Computed values

compound; symmetry; case; theory; remark; result
rhombohedral KYNb6F18; R3; -; DFT-HSE06; -; "calculated direct band gap 2.23 eV; calculated band-gap energy (incl. SOC) 2.22 eV"
rhombohedral Co4Cu; R-3m; -; EAM (force field); -; "Hill shear modulus 60.86 GPa; polycrystalline Young's modulus (Hill) 162.1 GPa; elastic stiffness constant C11 271.3 GPa; elastic stiffness constant C12 119.9 GPa; elastic stiffness constant C13 94.16 GPa; elastic stiffness constant C33 288.2 GPa"
HgGaAlSe4; I-4; -; r2SCAN+rVV10 shifted to the HSE06 gap; -; "refractive index perpendicular to the c axis at 589 nm 2.91; nc(589 nm) 2.82"
AgAlGeS4; I-4; -; DFT-r2SCAN; signs depend on the cell's orientation; "piezoelectric coefficient e14 -0.16 C/m2; piezoelectric coefficient e15 -0.11 C/m2; piezoelectric coefficient e31 0.02 C/m2; piezoelectric coefficient e36 -0.20 C/m2"
(1 0 0) tetragonal GaAl4Sb5 surface; I-4m2; 8.7 Å thick layer; SCAN; doubtful: it includes the strain energy of another functional's geometry; E_surf 0.66 J m-2
Ba2SeH2; P-3m1; -; r2SCAN+D4; -; atomic volume 27.2 A^3/atom
monoclinic SrCuCrTe3; P2_1/m; -; r2SCAN+rVV10; -; "magnitude of CQ(Cu) 8.52 MHz; highest-frequency Cu NQR line 4.61 MHz; zz component of the Cr electric-field-gradient tensor in its principal axis system -1.28 ×10²¹ V/m²; η of the EFG at Cr 0.77; magnitude of CQ(Cr) 4.64 MHz; highest-frequency Cr NQR line 2.53 MHz"
monoclinic Tl12PoS5; C2/m; -; r2SCAN+rVV10; -; "ħω_p 0.89 eV; r.m.s. Fermi speed 4.44 ×10⁵ m/s; product of resistivity and mean free path 279 ×10⁻¹⁶ Ω m²; ωp,min 0.79 eV; ħω_p (max) 1.06 eV; ρλ product along the best axis 213 ×10⁻¹⁶ Ω m²"
cubic Hf3Si; Pm-3m; -; MS-B86bl; -; E_form -0.29 eV atom⁻¹
orthorhombic FeSb2 (iron diantimonide); Pnnm; (0 1 0) facet, 6.4 Å thick layer; DFT-PBEsol; -; E_surf 1.20 J m-2
trigonal Ag2BaS2(0001) with a cubic Al(111) overlayer; -; -; r2SCAN+rVV10; -; "shortest interatomic distance across the interface 2.34 angstrom; dipole potential step across the interface 0.155 eV"
tetragonal NaTl2GdF6; I4/m; -; DFT-r2SCAN; -; E_form -3.07 eV atom⁻¹